Calculated properties

compound	space group	method	net magnetic moment [μB/atom]
Ni2Al2Si	P3m1	r²SCAN	0.00
CoGe<sub>2</sub>I<sub>6</sub>	#12	PBEsol+SOC	0.33